DFT results

RbPu(SO4)2 [P2/c] | DFT (r2SCAN) | E_f -2.17 eV/atom
rhombohedral HfKS₂ [R3̄m] | hybrid DFT (HSE06) (remark: doubtful: it includes the strain energy of another functional's geometry) | E_f -1.58 eV/atom
trigonal CO₂Zr₆ [P3̄1m] | DFT (r2SCAN) | E_f -1.54 eV/atom
tetragonal ordered LaAu₂Sn₀.₅Ge₁.₅ [P4̄m2] | DFT (r2SCAN) | E_f -0.64 eV/atom
orthorhombic AuFeRh [Cmcm] | DFT (r2SCAN) | E_f -0.05 eV/atom
orthorhombic Ti₂ZnZr₂ [Cmmm] | DFT (PBEsol) | E_f -0.05 eV/atom
ZnSn2SiO5 [P21] | r²SCAN+rVV10 | E_f -1.96 eV/atom
paratellurite (tellurium(IV) oxide) | r²SCAN+rVV10 | E_f -1.14 eV/atom; vs measured: formation enthalpy -323.6 kJ/mol (298 K)
triclinic La₂O₈PbTe [P1̄] | DFT (r2SCAN) | E_f -2.27 eV/atom
hexagonal Ge₂Ru₆Si [P6̄2m] | DFT (PBEsol) | E_f -0.12 eV/atom
monoclinic IrSb₂ [P2₁/c] | SCAN+rVV10 (remark: doubtful: it includes the strain energy of another functional's geometry) | E_f -0.45 eV/atom
tetragonal AlB₂Ir₅Zr₂ [P4/mbm] | DFT (r2SCAN) | E_f -0.90 eV/atom
monoclinic HInO₅Se [P2₁/c] | HSE06+D3 | E_f -1.06 eV/atom
tetragonal Ba₄BrSbSe₂ [I4/mmm] | DFT (PBEsol) | E_f -1.81 eV/atom
triclinic samarium orthoborate | DFT (r2SCAN) | E_f -3.33 eV/atom
rhombohedral scandium trichloride [R3̄] | r²SCAN+D3 | E_f -2.50 eV/atom; vs measured: formation enthalpy -925.1 kJ/mol, or -2.397 eV/atom (298 K)
tetragonal CoMoNiW [P4/mmm], 2 + 2 superlattice | DFT-LDA (remark: doubtful) | E_f -0.01 eV/atom
tetragonal Ge₃W₅ [P4mm] | DFT (r2SCAN) | E_f 0.23 eV/atom
AuSn3Sb2 [Immm] | r²SCAN+rVV10 | E_f 0.07 eV/atom
tetragonal sodium cadmium orthophosphate [I4̄] | MACE-MPA-0+D3(BJ) (machine-learned potential) | E_f -2.16 eV/atom
Hf4C3N [R-3m] | r²SCAN+rVV10 | E_f -1.39 eV/atom
rhombohedral Ca₃F₂Nb₄O₁₂ [R3̄m] | DFT (r2SCAN) | E_f -3.25 eV/atom
tetragonal B₂La₂N₂Ni₂OSr [I4/mmm] | r²SCAN+rVV10 | E_f -1.44 eV/atom
orthorhombic FeMnSc [Imma] | DFT (r2SCAN) | E_f -0.06 eV/atom